Calculated properties

According to r²SCAN, NiIr (space group #62) has a field gradient Vzz (Ni) of 1.14 ×10²¹ V/m², a field gradient's asymmetry (Ni) of 0.33, a quadrupole coupling size (Ni) of 4.48 MHz and a highest NQR line (Ni) of 2.28 MHz.
At the r²SCAN level, ZrPdZn2 (space group #11) shows a field gradient Vzz (Zr) of 3.33 ×10²¹ V/m², a field gradient's asymmetry (Zr) of 0.28, a quadrupole coupling size (Zr) of 14.2 MHz, a highest NQR line (Zr) of 4.19 MHz, a field gradient Vzz (Pd) of 6.32 ×10²¹ V/m² and a field gradient's asymmetry (Pd) of 0.68.
According to r²SCAN, Zr2Ni5Rh (space group #55) has a field gradient Vzz (Zr) of 0.29 ×10²¹ V/m², a field gradient's asymmetry (Zr) of 0.37, a quadrupole coupling size (Zr) of 1.22 MHz, a highest NQR line (Zr) of 0.358 MHz, a field gradient Vzz (Rh) of -9.26 ×10²¹ V/m² and a field gradient's asymmetry (Rh) of 0.09.
According to r2SCAN+rVV10, Na3Ba2EuBiSb2 (space group #38) has a field gradient Vzz (Sb) of -2.99 ×10²¹ V/m², a field gradient's asymmetry (Sb) of 0.84, a quadrupole coupling size (Sb) of 39.2 MHz and a highest NQR line (Sb) of 10.6 MHz.
At the r²SCAN level, La3Cu2Au4 (space group #12) shows a field gradient Vzz (Cu) of 7.21 ×10²¹ V/m², a field gradient's asymmetry (Cu) of 0.00, a quadrupole coupling size (Cu) of 38.3 MHz and a highest NQR line (Cu) of 19.2 MHz.
At the r²SCAN level, ScCo4Ge6 (space group #121) shows a field gradient Vzz (Sc) of 4.46 ×10²¹ V/m², a field gradient's asymmetry (Sc) of 0.00, a quadrupole coupling size (Sc) of 23.8 MHz, a highest NQR line (Sc) of 5.09 MHz, a field gradient Vzz (Co) of -3.24 ×10²¹ V/m² and a field gradient's asymmetry (Co) of 0.04.
At the r2SCAN+rVV10 level, CaGeS2 (space group #11) shows a field gradient Vzz (Ca) of 0.85 ×10²¹ V/m², a field gradient's asymmetry (Ca) of 0.93, a quadrupole coupling size (Ca) of 0.836 MHz, a highest NQR line (Ca) of 0.163 MHz, a field gradient Vzz (Ge) of 7.39 ×10²¹ V/m² and a field gradient's asymmetry (Ge) of 0.35.
At the r²SCAN level, LaCoRuGe2 (space group #119) shows a field gradient Vzz (La) of -10.7 ×10²¹ V/m², a field gradient's asymmetry (La) of 0.00, a quadrupole coupling size (La) of 53.3 MHz, a highest NQR line (La) of 11.4 MHz, a field gradient Vzz (Co) of -2.17 ×10²¹ V/m² and a field gradient's asymmetry (Co) of 0.00.